DFT results

[r²SCAN] PdNi₃TiZrHfAs₄ (space group Pm): E above hull = 39 meV/atom, cohesive energy (E_coh) = 5.00 eV atom⁻¹, density of states at the Fermi energy = 0.18 per eV per atom, γ_bare = 4.7 mJ/(mol K²), theoretical density = 8.48 g/cm^3, formation energy per atom including spin-orbit coupling = -0.795 eV atom⁻¹
[r²SCAN] V2Rh3Pt3 (space group Pmmm): E above hull = 0.0 meV/atom, cohesive energy (E_coh) = 5.82 eV atom⁻¹, density of states at the Fermi energy = 0.96 per eV per atom, γ_bare = 18.16 mJ/(mol K²), theoretical density = 14.66 g/cm^3, formation energy per atom including spin-orbit coupling = -0.483 eV atom⁻¹
[r²SCAN] Zn₅Ag₂Mg₃ (space group P-1): E above hull = 44 meV/atom, cohesive energy (E_coh) = 1.94 eV atom⁻¹, density of states at the Fermi energy = 0.23 per eV per atom, γ_bare = 5.4 mJ/(mol K²), theoretical density = 6.14 g/cm^3
[r²SCAN] Ir₂SrSb₂ (space group P4/nmm): E above hull = 24 meV/atom, cohesive energy (E_coh) = 4.81 eV atom⁻¹, density of states at the Fermi energy = 0.42 per eV per atom, γ_bare = 4.95 mJ/(mol K²), theoretical density = 10.74 g/cm^3, formation energy per atom including spin-orbit coupling = -0.562 eV atom⁻¹
[r²SCAN] Rh₄Mg₄Ca₅ (space group I4/m): E above hull = 39 meV/atom, cohesive energy (E_coh) = 3.35 eV atom⁻¹, density of states at the Fermi energy = 0.38 per eV per atom, γ_bare = 11.6 mJ/(mol K²), theoretical density = 4.08 g/cm^3
[r²SCAN] YMg9Cu3 (space group C2/m): E above hull = 38 meV/atom, cohesive energy (E_coh) = 2.46 eV atom⁻¹, density of states at the Fermi energy = 0.53 per eV per atom, γ_bare = 16.4 mJ/(mol K²), theoretical density = 3.24 g/cm^3
[r²SCAN] URuAsO (space group P4/nmm): E above hull = 0.0 meV/atom, cohesive energy (E_coh) = 6.18 eV atom⁻¹, density of states at the Fermi energy = 0.40 per eV per atom, γ_bare = 3.72 mJ/(mol K²), theoretical density = 10.94 g/cm^3, formation energy per atom including spin-orbit coupling = -1.810 eV atom⁻¹
[r²SCAN] Sn₆LaCa (space group P4/mmm): E above hull = 28 meV/atom, cohesive energy (E_coh) = 3.66 eV atom⁻¹, density of states at the Fermi energy = 0.44 per eV per atom, γ_bare = 8.32 mJ/(mol K²), theoretical density = 6.82 g/cm^3, formation energy per atom including spin-orbit coupling = -0.458 eV atom⁻¹
[r²SCAN] ZnRhNiMg (space group F-43m): E above hull = 16 meV/atom, cohesive energy (E_coh) = 3.67 eV atom⁻¹, density of states at the Fermi energy = 0.41 per eV per atom, γ_bare = 3.84 mJ/(mol K²), theoretical density = 7.91 g/cm^3
[r²SCAN] SnSc₆Se₃ (space group P2₁/m): E above hull = 98 meV/atom, cohesive energy (E_coh) = 4.71 eV atom⁻¹, density of states at the Fermi energy = 0.70 per eV per atom, γ_bare = 16.5 mJ/(mol K²), theoretical density = 4.62 g/cm^3, formation energy per atom including spin-orbit coupling = -1.207 eV atom⁻¹
[r²SCAN] CuNi₂Fe (space group R-3m): E above hull = 92 meV/atom, cohesive energy (E_coh) = 4.47 eV atom⁻¹, density of states at the Fermi energy = 0.66 per eV per atom, γ_bare = 6.24 mJ/(mol K²), theoretical density = 8.87 g/cm^3
[r²SCAN] Ga₆Zn₈Ag (space group R-3): E above hull = 134 meV/atom, cohesive energy (E_coh) = 1.99 eV atom⁻¹, density of states at the Fermi energy = 0.30 per eV per atom, γ_bare = 10.5 mJ/(mol K²), theoretical density = 6.89 g/cm^3
[r²SCAN] Pt₂CoSc (space group P4/mmm): E above hull = 62 meV/atom, cohesive energy (E_coh) = 5.88 eV atom⁻¹, density of states at the Fermi energy = 0.34 per eV per atom, γ_bare = 3.16 mJ/(mol K²), theoretical density = 13.59 g/cm^3, formation energy per atom including spin-orbit coupling = -0.831 eV atom⁻¹
[r²SCAN] HfGe (space group Pnma): E above hull = 2 meV/atom, cohesive energy (E_coh) = 5.81 eV atom⁻¹, density of states at the Fermi energy = 0.17 per eV per atom, γ_bare = 0.80 mJ/(mol K²), theoretical density = 11.49 g/cm^3, formation energy per atom including spin-orbit coupling = -0.694 eV atom⁻¹
[r²SCAN] BiAg₂Mg₂ (space group P4/mbm): E above hull = 131 meV/atom, cohesive energy (E_coh) = 2.37 eV atom⁻¹, density of states at the Fermi energy = 0.44 per eV per atom, γ_bare = 5.15 mJ/(mol K²), theoretical density = 7.43 g/cm^3, formation energy per atom including spin-orbit coupling = -0.065 eV atom⁻¹
[r²SCAN] In₃Ir₂Ba (space group Cmcm): E above hull = 5 meV/atom, cohesive energy (E_coh) = 4.32 eV atom⁻¹, density of states at the Fermi energy = 0.45 per eV per atom, γ_bare = 6.42 mJ/(mol K²), theoretical density = 10.17 g/cm^3, formation energy per atom including spin-orbit coupling = -0.399 eV atom⁻¹
[r²SCAN] La2MgAu3Zn4 (space group P-4m2): E above hull = 45 meV/atom, cohesive energy (E_coh) = 3.13 eV atom⁻¹, density of states at the Fermi energy = 0.59 per eV per atom, γ_bare = 13.9 mJ/(mol K²), theoretical density = 9.17 g/cm^3, formation energy per atom including spin-orbit coupling = -0.577 eV atom⁻¹
[r²SCAN] AlScY₂ (space group Imm2): E above hull = 41 meV/atom, cohesive energy (E_coh) = 4.19 eV atom⁻¹, density of states at the Fermi energy = 0.94 per eV per atom, γ_bare = 8.84 mJ/(mol K²), theoretical density = 3.94 g/cm^3
[r2SCAN+rVV10] Sr₂C₂I (space group P-1): E above hull = 32 meV/atom, cohesive energy (E_coh) = 4.89 eV atom⁻¹, density of states at the Fermi energy = 0.24 per eV per atom, γ_bare = 2.80 mJ/(mol K²), theoretical density = 4.21 g/cm^3, formation energy per atom including spin-orbit coupling = -0.729 eV atom⁻¹
[r²SCAN] Mo₂Sc (space group Fd-3m): E above hull = 22 meV/atom, cohesive energy (E_coh) = 5.07 eV atom⁻¹, density of states at the Fermi energy = 1.01 per eV per atom, γ_bare = 7.14 mJ/(mol K²), theoretical density = 7.24 g/cm^3
[r²SCAN] Ga₂InPd₂La (space group P-3m1): E above hull = 71 meV/atom, cohesive energy (E_coh) = 4.09 eV atom⁻¹, density of states at the Fermi energy = 0.57 per eV per atom, γ_bare = 8.04 mJ/(mol K²), theoretical density = 8.29 g/cm^3
[r²SCAN] Ga₂Ir₃S₂ (space group R-3m): E above hull = 150 meV/atom, cohesive energy (E_coh) = 5.05 eV atom⁻¹, density of states at the Fermi energy = 0.50 per eV per atom, γ_bare = 8.33 mJ/(mol K²), theoretical density = 11.47 g/cm^3, formation energy per atom including spin-orbit coupling = -0.323 eV atom⁻¹
[r²SCAN] AuScSb₂ (space group Cm): E above hull = 98 meV/atom, cohesive energy (E_coh) = 3.65 eV atom⁻¹, density of states at the Fermi energy = 0.34 per eV per atom, γ_bare = 3.24 mJ/(mol K²), theoretical density = 8.76 g/cm^3, formation energy per atom including spin-orbit coupling = -0.512 eV atom⁻¹
[r2SCAN+rVV10] CuTlFr₂Br₆ (space group Fm-3m): E above hull = 0.0 meV/atom, density of states at the Fermi energy = 0.30 per eV per atom, γ_bare = 7.1 mJ/(mol K²), theoretical density = 6.17 g/cm^3, formation energy per atom including spin-orbit coupling = -1.176 eV atom⁻¹